GeSi7C8 (P3m1, #156) was studied in PBEsol, where its volume of the unit cell equals 168.6 Å³ and its number of atoms in the cell equals 16.